Computed values

When Ta3Nb13 (Amm2) is calculated with DFT (r2SCAN), the unit cell volume (32 atoms) is 576.6 Å³.

When Ag2WS4 (I-42m) is calculated with vdW-DF-cx, the unit-cell volume is 329.1 Å³ and the number of formula units Z is 2.

When NaLiMoO₄ (Imma, orthorhombic) is calculated with DFT (PBEsol), the cell volume (Z = 4) is 338.2 Å³.

When SnSi₂Ge₃ (P3m1, trigonal) is calculated with DFT (PBEsol), the unit cell volume is 141.2 Å³, the number of formula units Z is 1 and the volume per atom is 23.53 Å³.

When CaSnF₆ (P312, trigonal) is calculated with PET-MAD-S 1.6 (machine-learned potential), the unit cell volume is 121.5 Å³ and the number of atoms in the cell is 8.

We ran PET-OMat-S+D3(BJ) (machine-learned potential) on BiPSe₂I₂ (Pm, monoclinic) and found that its conventional cell volume (6 atoms) is 188.1 Å³.

We ran r²SCAN+rVV10 on Tl₂Cd₂O₃ (P2₁/c, monoclinic) and found that its volume of the conventional unit cell (14 atoms) is 244.6 Å³.

When ZrMoSi₂C₄ (P3m1, trigonal) is calculated with MACE-MPA-0 (machine-learned potential) (remark: doubtful: it relaxed to a cell whose proportions differ from the given one's by over 8%), the volume of the conventional unit cell is 98.81 Å³ and the number of atoms in the cell is 8.

When Sc₂HfCu (P4/mmm, tetragonal) is calculated with DFT (r2SCAN), the unit cell volume is 80.34 Å³ and the number of atoms in the cell is 4.

We ran r²SCAN+rVV10 on TlCu₂S₂ (I4/mmm, tetragonal) and found that its volume of the conventional unit cell (10 atoms) is 187.6 Å³ and its volume per atom is 18.76 Å³.

We ran DFT (PBEsol) on cubic aluminium phosphide and found that its conventional cell volume (8 atoms) is 164.2 Å³.

We ran r²SCAN+D4 on SrLa₂AlC (P4/mmm, tetragonal) and found that its conventional cell volume (5 atoms) is 143.6 Å³.

We ran PET-MAD-S 1.6 (machine-learned potential) on ordered In₀.₅Al₀.₅Bi (R3m, rhombohedral) and found that its unit-cell volume (hexagonal axes) is 845.2 Å³ and its number of atoms in the cell is 24.

We ran r²SCAN+rVV10 on CaPoF₆ (R3̄, rhombohedral) and found that its unit-cell volume (hexagonal axes) is 395.3 Å³ and its number of formula units Z is 3.

When La₃Ti₄O₁₂ (Pnma, orthorhombic) is calculated with r²SCAN+U, the unit cell volume is 940.1 Å³, the number of atoms in the cell is 76 and the volume per atom is 12.37 Å³.

When K₃TeH (Pm3̄m, cubic) is calculated with DFT (r2SCAN), the conventional cell volume is 152.1 Å³ and the number of atoms in the cell is 5.

We ran DFT (r2SCAN) on DyHO (I4/mmm, tetragonal) and found that its unit cell volume is 164.2 Å³, its number of atoms in the cell is 12 and its volume per atom is 13.68 Å³.

We ran r²SCAN+rVV10 on SbSi₃Te₆ (P2₁/m, monoclinic) and found that its unit cell volume is 570.0 Å³ and its number of atoms in the cell is 20.

We ran HSE06+D3 on Al3TeSe2 (C2/m) and found that its unit-cell volume (Z = 4) is 669.1 Å³.

We ran DFT (PBEsol) on AgBiO₂ (P6₃/mmc, hexagonal) and found that its cell volume V (Z = 2) is 145.1 Å³.

When KAgHgBr₅ (C2/c, monoclinic) is calculated with r²SCAN+rVV10, the volume of the unit cell (Z = 4) is 1034 Å³.

When Cs₂TiS₆ (C2/c, monoclinic) is calculated with r²SCAN+rVV10, the unit-cell volume (Z = 4) is 1023 Å³.

When Sc2TiNbO7 (Cm) is calculated with PET-OMat-S (machine-learned potential), the cell volume V (Z = 2) is 306.4 Å³.

We ran r²SCAN+D3(BJ) on NaLiCdO2 (C2/m) and found that its cell volume is 248.4 Å³, its number of atoms in the cell is 20 and its volume per atom is 12.42 Å³.